## strontium cobalt oxide Sr2Co3O5 [C2/m, monoclinic]
PBE+U results
cell volume: 558.8 Å³
number of atoms in the cell: 40

## Ti4Ru2CoCu intermetallic [Amm2, orthorhombic]
r2SCAN results
volume of the unit cell: 224.7 Å³
number of formula units Z: 2

## NbSbO4 [Pbcn, orthorhombic]
r2SCAN results
volume of the unit cell (Z = 4): 334.8 Å³

## Li2SiCl6 [P-31m]
r²SCAN+rVV10 results
unit cell volume (9 atoms): 170.5 Å³
volume per atom: 18.94 Å³

## Cs2TeN2 [R-3m, rhombohedral]
MS-PBEl results
cell volume (hexagonal axes, 15 atoms): 597.2 Å³

## yttrium bismuth oxide YBiO4 [P2/c, monoclinic]
r2SCAN results
unit cell volume (Z = 2): 157.8 Å³
volume per atom: 13.15 Å³

## SrGaO2Cl [C2/m, monoclinic]
r2SCAN results
unit-cell volume: 356.2 Å³
number of atoms in the cell: 20
volume per atom: 17.81 Å³

## rubidium yttrium sulfide RbYS2 [R-3m, rhombohedral]
PET-OMAD-S (machine-learned potential) results
conventional cell volume (hexagonal axes): 316.6 Å³
number of formula units Z: 3

## Cs2NiTeO6 [P-3m1]
PET-OMAD-S (machine-learned potential) results
cell volume: 183.1 Å³
number of formula units Z: 1

## CrFe4Ni [F-43m]
PBEsol results
remark: doubtful
volume of the conventional unit cell (24 atoms): 266.6 Å³
volume per atom: 11.11 Å³

## rutile VO2 [P42/mnm]
r2SCAN results
cell volume (6 atoms): 58.32 Å³

## sodium lithium magnesium hydride NaLi2Mg2H7 [I4/mmm, tetragonal]
r2SCAN results
conventional cell volume: 245.0 Å³
number of atoms in the cell: 24

## hexagonal WSi2 [P6222]
MS2 results
unit cell volume: 119.7 Å³
number of atoms in the cell: 9

## scandium gold silicide ScAuSi [P-6m2, hexagonal]
PBE results
unit cell volume: 107.5 Å³
number of atoms in the cell: 6

## Pb4Sn2S2TeSe3 [Amm2, orthorhombic]
MACE-MPA-0 (machine-learned potential) results
cell volume V: 714.3 Å³
number of formula units Z: 2

## nickel cobalt ruthenium silicide Ni2Co3RuSi4 [Fmm2, orthorhombic]
SevenNet-0 (machine-learned potential) results
cell volume (Z = 8): 978.2 Å³
volume per atom: 12.23 Å³